SrCaSi (space group Pnma), Li_Ca center, under the most favorable growth conditions for the defect
functional: r2SCAN with HSE06 band edges
formation energy at the VBM for charge state 0: 0.81 eV
formation energy at the VBM for charge state -1: 0.82 eV

K2GeSe3 (space group P-1), Al_Ge center, under the most favorable growth conditions for the defect
functional: r2SCAN+rVV10 with HSE06 band edges
remark: further charges may be stable
formation energy at the VBM for charge state +1: 0.71 eV
formation energy at the VBM for charge state 0: 0.54 eV
formation energy at the VBM for charge state -1: 1.76 eV

MgBe2Te3 (space group Cc), V_Be center, 4a site (0.5, 0.24, 0.99), most favorable growth conditions for the defect
functional: r2SCAN+rVV10 with HSE06 band edges
remark: further charges may be stable
formation energy at the VBM for charge state -1: 2.17 eV
formation energy at the VBM for charge state -2: 3.37 eV

BaAl2O(BO3)2 (space group R32), N_O center, Wyckoff position 18f (0.03, 0.57, 0.93), at the chemical potential limit most favorable to the defect
functional: r2SCAN with HSE06 band edges
formation energy at the VBM for charge state +1: 1.73 eV
formation energy at the VBM for charge state 0: 2.69 eV
formation energy at the VBM for charge state -1: 5.86 eV